{"formula": "HfIn", "sg": "P4/mmm", "xc": "DFT-r2SCAN", "mean Bader charge on hafnium atoms [e]": 0.79, "mean Bader charge on indium atoms [e]": -0.79}
{"formula": "glassy (ZrO2)0.21(SiO2)0.1(TeO2)0.69", "xc": "r2SCAN+rVV10", "remark": "a learned potential made the glass; this method failed its lab check; its conductivities tend to be low", "Allen-Feldman thermal conductivity at room temperature [W m⁻¹ K⁻¹]": 0.523, "thermal diffusivity D at room temperature [mm²/s]": 0.258}